First-principles data

- Ni1 Sr1 [Cmcm]: r2SCAN meta-GGA magnetic moment 0.00 μ_B/atom
- Al2 Mg1 Y3 [P-3m1]: r2SCAN meta-GGA magnetic moment 0.00 μ_B/atom
- In1 Mg1 Pt1 [P6_3/mmc]: r2SCAN meta-GGA magnetic moment 0.00 μ_B/atom
- Cl24 Mn1 Rh7 Se36 [P1]: r²SCAN+rVV10 (remark: the magnetic order is undecided) magnetic moment 0.06 μ_B/atom
- Ca2 O6 V1 W1 [C2/m]: r²SCAN+U magnetic moment 0.00 μ_B/atom
- Cu1 Sc3 [Pnma]: r2SCAN meta-GGA magnetic moment 0.00 μ_B/atom
- Fe1 Mn1 Si1 [Pnma]: r2SCAN meta-GGA magnetic moment 1.68 μ_B/atom
- Co1 Fe2 Mn1 [F-43m]: r2SCAN meta-GGA magnetic moment 2.63 μ_B/atom
- Bi1 Pt2 Sb1 [Pbcm]: r²SCAN+rVV10 magnetic moment 0.00 μ_B/atom
- Cu1 O4 Ru1 Zn1 [Imma]: r2SCAN meta-GGA magnetic moment 0.14 μ_B/atom
- C6 Cr1 Si4 Zr1 [Pmm2], ε = -3% along [001], all other strain components zero: r2SCAN meta-GGA magnetic moment 0.16 μ_B/atom
- Ti4GeN3 [P63/mmc]: r2SCAN meta-GGA magnetic moment 0.00 μ_B/atom
- KBa4O5 [Immm]: r²SCAN+rVV10 (remark: the magnetic order is undecided) magnetic moment 0.10 μ_B/atom
- Y7In [Fm-3m]: r2SCAN meta-GGA magnetic moment 0.00 μ_B/atom
- Fe1 K2 Na1 O3 [Cmme]: r²SCAN+U magnetic moment 0.00 μ_B/atom
- alpha-yttrium sulfide fluoride: r2SCAN meta-GGA magnetic moment 0.00 μ_B/atom